Simulation summary

Compound; Symmetry; Case; Method; Remark; Result
AgRh2La5; I4/mcm; -; r2SCAN; -; net magnetization 0.1 μB per atom
Sn4GaIn10; I4/m; -; r2SCAN; -; "mean atoms-in-molecules (AIM) basin volume for In 29.6 Å^3; mean atoms-in-molecules (AIM) basin volume for Ga 22.9 Å^3; mean atoms-in-molecules (AIM) basin volume for Sn 31.4 Å^3"
CaLiSb; Pnma; -; r²SCAN + spin-orbit coupling; The undoped crystal's own electrons and holes change the coefficient by 10 μV/K or more up to 10¹⁸ per cm³ at 900 K, and the second set's often at heavier doping and lower temperature too. Those values hang on the gap, and on giving electrons and holes the same relaxation time. r2SCAN usually makes a gap too narrow. HSE06 gives these bands a gap of 1.06 eV; "undoped conductivity σ along lattice vector a divided by scattering time τ at 600 K 0.0013 ×10¹⁸ per Ω m s; undoped conductivity σ along lattice vector a divided by scattering time τ at 900 K 0.038 ×10¹⁸ per Ω m s; intrinsic b-axis conductivity normalised by the relaxation time τ at 600 K 0.0012 ×10¹⁸ per Ω m s; intrinsic b-axis conductivity normalised by the relaxation time τ at 900 K 0.039 ×10¹⁸ per Ω m s; intrinsic electrical conductivity in the c direction divided by the relaxation time at 600 K 0.00095 ×10¹⁸ per Ω m s; intrinsic electrical conductivity in the c direction divided by the relaxation time at 900 K 0.032 ×10¹⁸ per Ω m s"
CoAs2O6; P-31m; (11-20) facet, 9.6 Å film; PBEsol; not the ground state; net magnetization 0.3 μB per atom
CdS1−xTex (x = 0.6875)/magnesium telluride heterojunction, (001) orientation, at the in-plane lattice constant of CdTe; -; -; HSE06 + spin-orbit coupling; -; "band offset CBM(MgTe) − CBM(CdS0.3125Te0.6875) 1.377 eV; band offset VBM(CdS0.3125Te0.6875) − VBM(MgTe) 0.508 eV; calculated energy gap of CdS0.3125Te0.6875 1.050 eV; calculated energy gap of MgTe 2.935 eV"
KLaN4H8; C2/c; -; r2SCAN; -; formation energy from the elements -0.6 eV/atom
Rh2NiSe4; C2/m; (001) facet, half a plane of Se termination above half a plane of Ni, half a plane of Se and Rh; r2SCAN; -; WF 5.2 eV
SrSb3; C2/m; -; r²SCAN+rVV10; -; DOS(E_F) 0.15 per eV per atom
CoO2; R-3m; -; r²SCAN+U+rVV10; -; sliding energy barrier 1.51 meV Å⁻²
MgCa8; I4/mmm; -; r2SCAN; metallic, and in good metals electrons carry most of the heat; "B/G ratio 1.91; longitudinal elastic wave velocity (v_l) 4.49 km/s; transverse sound velocity 2.49 km/s; v_m 2.78 km/s; θ_D 241 K; minimum lattice thermal conductivity κ_min 0.45 W m⁻¹ K⁻¹"
TiAlCaN3; Cc; O_N defect; the study of a defect (r²SCAN, against HSE06's band edges, with one trapped carrier's self-interaction removed); -; defect formation energy at mid-gap under the most favorable growth conditions 0.47 eV
amorphous C31H17N28Si24 (2.571 g/cc); -; -; r²SCAN+rVV10; "a learned potential made the glass; this method failed its lab check; its conductivities tend to be low"; "κ_AF(300 K) 1.17 W m⁻¹ K⁻¹; thermal diffusivity D at T = 300 K 0.579 mm²/s"